Calculated properties

formula, symmetry, functional, refractive index perpendicular to the c axis at 589 nm, c-axis refractive index at 589 nm
scandium selenite (Sc₂(SeO₃)₃), P6₃/m, r²SCAN shifted to the HSE06 gap, 1.79, 1.88